First-principles data

compound; symmetry; method; result
CsCr5Se8; C2/m; DFT (r2SCAN); "Cs phonon band center 59 1/cm; Cr phonon band center 215 1/cm; Se phonon band center 151 1/cm"
Gd3MnGaS7; P63; DFT (r2SCAN); "Gd phonon band center 98 1/cm; Mn phonon band center 149 1/cm; Ga phonon band center 188 1/cm; S phonon band center 238 1/cm"
Al2TiBr8; Pnnm; r2SCAN+U+rVV10; "Al phonon band center 338 1/cm; Ti phonon band center 181 1/cm; Br phonon band center 107 1/cm"
BaAg2SiSeS3; P1; DFT (r2SCAN); "Ag phonon band center 69 1/cm; Ba phonon band center 78 1/cm; Si phonon band center 380 1/cm; Se phonon band center 143 1/cm; S phonon band center 235 1/cm"
Ag3F4; P63/m; DFT (r2SCAN); "⟨ω_ph⟩ 150 1/cm; Θ_D from the first moment of the phonon DOS 289 K; largest phonon band gap 10 1/cm; zero-point energy correction 28.0 meV per atom; constant-volume specific heat capacity at 298 K 0.412 kJ/(kg K)"
RbZn4As2P; P4/mmm; DFT (r2SCAN); "⟨ω_ph⟩ 133 1/cm; Θ_D from the first moment of the phonon DOS 255 K; largest phonon band gap 0 1/cm; zero-point energy correction 24.7 meV per atom; constant-volume specific heat capacity at 298 K 0.362 kJ/(kg K)"
Al4SnS7; Pmn21; DFT (r2SCAN); "Al phonon band center 329 1/cm; Sn phonon band center 85 1/cm; S phonon band center 251 1/cm"
Ca2Ru3O8; C2/m; DFT (r2SCAN); "Ca phonon band center 220 1/cm; Ru phonon band center 235 1/cm; O phonon band center 439 1/cm"
CsPr2Ag3Te5; Cmcm; r2SCAN+rVV10; "Cs phonon band center 60 1/cm; Ag phonon band center 74 1/cm; Pr phonon band center 96 1/cm; Te phonon band center 101 1/cm"
Ba6SeS5; C2/m; r2SCAN+rVV10; "Ba phonon band center 89 1/cm; Se phonon band center 116 1/cm; S phonon band center 175 1/cm"
BaGeSiS4; P21/m; r2SCAN+rVV10; "Ba phonon band center 81 1/cm; Ge phonon band center 146 1/cm; Si phonon band center 394 1/cm; S phonon band center 236 1/cm"
DyCr4Al8; I4/mmm; DFT (r2SCAN); "Dy phonon band center 99 1/cm; Cr phonon band center 219 1/cm; Al phonon band center 261 1/cm"
Ba3P14; P21/c; DFT (r2SCAN); "Ba phonon band center 71 1/cm; P phonon band center 275 1/cm"
Yb2O2S; P-3m1; DFT (r2SCAN); "Yb phonon band center 130 1/cm; O phonon band center 411 1/cm; S phonon band center 241 1/cm"
NaGaGe2O6; C2/c; DFT (r2SCAN); "Na phonon band center 187 1/cm; Ga phonon band center 223 1/cm; Ge phonon band center 305 1/cm; O phonon band center 480 1/cm"
NiRhBO5; P-1; r2SCAN+U; "Ni phonon band center 221 1/cm; Rh phonon band center 267 1/cm; B phonon band center 717 1/cm; O phonon band center 504 1/cm"
PdSe; P42/m; DFT (r2SCAN); "Pd phonon band center 143 1/cm; Se phonon band center 185 1/cm"
6H-BaRuO3; P63/mmc; DFT (r2SCAN); "⟨ω_ph⟩ 287 1/cm; Θ_D from the first moment of the phonon DOS 550 K; largest phonon band gap 26 1/cm; zero-point energy correction 53.3 meV per atom; constant-volume specific heat capacity at 298 K 0.361 kJ/(kg K)"
HfTi3O8; P-1; DFT (r2SCAN); "Hf phonon band center 167 1/cm; Ti phonon band center 308 1/cm; O phonon band center 460 1/cm"
LiBa2Fe2N3; C2/c; DFT (r2SCAN); "Li phonon band center 383 1/cm; Ba phonon band center 96 1/cm; Fe phonon band center 233 1/cm; N phonon band center 416 1/cm"
alpha-AlF3; R-3c; DFT (r2SCAN); "Al phonon band center 466 1/cm; F phonon band center 363 1/cm"
PdZrF6; R-3; DFT (r2SCAN); "Pd phonon band center 163 1/cm; Zr phonon band center 235 1/cm; F phonon band center 277 1/cm"
B2CS; I-42d; DFT (r2SCAN); "B phonon band center 688 1/cm; C phonon band center 765 1/cm; S phonon band center 415 1/cm"
Al2SbAs; P-4m2; r2SCAN+rVV10; "Al phonon band center 289 1/cm; Sb phonon band center 127 1/cm; As phonon band center 166 1/cm"
Hf3O3N2; Cmcm; DFT (r2SCAN); "Hf phonon band center 165 1/cm; O phonon band center 432 1/cm; N phonon band center 573 1/cm"
MnH2P2O7; C2/c; r2SCAN+U; "Mn phonon band center 183 1/cm; H phonon band center 1598 1/cm; P phonon band center 638 1/cm; O phonon band center 515 1/cm"
NaFe2(HPO4)(PO4); P-1; r2SCAN+U; "Na phonon band center 168 1/cm; Fe phonon band center 196 1/cm; H phonon band center 1612 1/cm; P phonon band center 635 1/cm; O phonon band center 500 1/cm"
SrCa2As2; P-3m1; r2SCAN+rVV10; "Sr phonon band center 99 1/cm; Ca phonon band center 181 1/cm; As phonon band center 131 1/cm"
TaW; Imma; DFT (r2SCAN); "Ta phonon band center 149 1/cm; W phonon band center 154 1/cm"
Sr2TiIrO6; C2/m; DFT (r2SCAN); "⟨ω_ph⟩ 313 1/cm; Θ_D from the first moment of the phonon DOS 601 K; largest phonon band gap 135 1/cm; zero-point energy correction 58.3 meV per atom; constant-volume specific heat capacity at 298 K 0.393 kJ/(kg K)"
BaMn3(PO4)3; Imma; r2SCAN+U; "Ba phonon band center 102 1/cm; Mn phonon band center 214 1/cm; P phonon band center 629 1/cm; O phonon band center 493 1/cm"
ZnMn4O8; R-3m; r2SCAN+U; "Zn phonon band center 158 1/cm; Mn phonon band center 294 1/cm; O phonon band center 458 1/cm"